Ag₃V₂F₁₄ (space group P1̄) by r²SCAN+U -> cell volume (19 atoms) 285.9 Å³
Rb₃SrCd₂Cl₉ (space group P3̄m1) by r²SCAN+rVV10 -> volume of the unit cell 451.2 Å³, number of atoms in the cell 15
Nb₅W (space group C2/m) by DFT-LDA -> unit cell volume 202.4 Å³, number of atoms in the cell 12, volume per atom 16.86 Å³
AlB₅N₄P₂ (space group Amm2) by PBE+D3(BJ) -> unit cell volume 284.0 Å³, number of formula units Z 2